Simulation summary

## orthorhombic Li2CaRuF8 [Cmmm]
r2SCAN results
mean atoms-in-molecules (AIM) charge on Li: 0.92 e
mean atoms-in-molecules (AIM) charge on Ca: 1.69 e
mean atoms-in-molecules (AIM) charge on Ru: 2.21 e
mean atoms-in-molecules (AIM) charge on F: -0.72 e

## orthorhombic BaNpS3 [Pnma]
r2SCAN+rVV10 results
mean atoms-in-molecules (AIM) charge on Ba: 1.52 e
mean atoms-in-molecules (AIM) charge on Np: 2.04 e
mean atoms-in-molecules (AIM) charge on S: -1.19 e

## Ba4Mn3TiO12 [R-3m]
r2SCAN+U results
mean atoms-in-molecules (AIM) charge on Ba: 1.61 e
mean atoms-in-molecules (AIM) charge on Mn: 1.95 e
mean atoms-in-molecules (AIM) charge on Ti: 2.36 e
mean atoms-in-molecules (AIM) charge on O: -1.22 e

## orthorhombic BaPd4As2 [Cmmm]
r2SCAN results
mean atoms-in-molecules (AIM) charge on Ba: 1.37 e
mean atoms-in-molecules (AIM) charge on Pd: -0.21 e
mean atoms-in-molecules (AIM) charge on As: -0.27 e

## orthorhombic Ca2LaCu4Si4 [Immm]
r2SCAN results
mean atoms-in-molecules (AIM) charge on Ca: 1.41 e
mean atoms-in-molecules (AIM) charge on La: 1.51 e
mean atoms-in-molecules (AIM) charge on Cu: -0.47 e
mean atoms-in-molecules (AIM) charge on Si: -0.61 e

## Sr2AuGeSi2 [Fmmm]
r2SCAN results
mean atoms-in-molecules (AIM) charge on Sr: 1.41 e
mean atoms-in-molecules (AIM) charge on Au: -1.26 e
mean atoms-in-molecules (AIM) charge on Ge: -0.81 e
mean atoms-in-molecules (AIM) charge on Si: -0.37 e

## hexagonal Na3Pd3In2 [P-62m]
r2SCAN results
mean atoms-in-molecules (AIM) charge on Na: 0.74 e
mean atoms-in-molecules (AIM) charge on Pd: -0.97 e
mean atoms-in-molecules (AIM) charge on In: 0.34 e

## hexagonal Ca3AgSn3Bi2 [P-62m]
r2SCAN+rVV10 results
mean atoms-in-molecules (AIM) charge on Ca: 1.39 e
mean atoms-in-molecules (AIM) charge on Ag: -0.62 e
mean atoms-in-molecules (AIM) charge on Sn: -0.40 e
mean atoms-in-molecules (AIM) charge on Bi: -1.18 e

## monoclinic Fe(SeO3)F [P21/c]
r2SCAN+U results
mean atoms-in-molecules (AIM) charge on Fe: 2.03 e
mean atoms-in-molecules (AIM) charge on Se: 2.17 e
mean atoms-in-molecules (AIM) charge on O: -1.15 e
mean atoms-in-molecules (AIM) charge on F: -0.75 e

## trigonal RbPtTeO6 [P312]
r2SCAN results
mean atoms-in-molecules (AIM) charge on Rb: 0.92 e
mean atoms-in-molecules (AIM) charge on Pt: 1.82 e
mean atoms-in-molecules (AIM) charge on Te: 3.31 e
mean atoms-in-molecules (AIM) charge on O: -1.01 e

## orthorhombic Ba4PdSi3 [Pmm2]
r2SCAN results
mean atoms-in-molecules (AIM) charge on Ba: 1.12 e
mean atoms-in-molecules (AIM) charge on Pd: -1.36 e
mean atoms-in-molecules (AIM) charge on Si: -1.05 e

## tetragonal C10H6CaN4O4 [I41/amd]
r2SCAN+rVV10 results
mean atoms-in-molecules (AIM) charge on Ca: 1.66 e
mean atoms-in-molecules (AIM) charge on C: 0.80 e
mean atoms-in-molecules (AIM) charge on O: -1.28 e
mean atoms-in-molecules (AIM) charge on N: -1.31 e
mean atoms-in-molecules (AIM) charge on H: 0.11 e

## MnPt4CuGa2 [P4/mmm]
r2SCAN results
mean atoms-in-molecules (AIM) charge on Mn: 1.03 e
mean atoms-in-molecules (AIM) charge on Pt: -0.78 e
mean atoms-in-molecules (AIM) charge on Cu: 0.37 e
mean atoms-in-molecules (AIM) charge on Ga: 0.85 e

## tetragonal RhIrAl2 [P4/mmm]
r2SCAN results
mean atoms-in-molecules (AIM) charge on Rh: -1.84 e
mean atoms-in-molecules (AIM) charge on Ir: -2.59 e
mean atoms-in-molecules (AIM) charge on Al: 2.21 e

## monoclinic SmP5O14 [P21/c]
r2SCAN results
mean atoms-in-molecules (AIM) charge on Sm: 2.44 e
mean atoms-in-molecules (AIM) charge on P: 3.88 e
mean atoms-in-molecules (AIM) charge on O: -1.56 e

## triclinic C34H22N4O8 [P-1]
r2SCAN+rVV10 results
mean atoms-in-molecules (AIM) charge on C: 0.32 e
mean atoms-in-molecules (AIM) charge on H: 0.20 e
mean atoms-in-molecules (AIM) charge on O: -1.25 e
mean atoms-in-molecules (AIM) charge on N: -1.34 e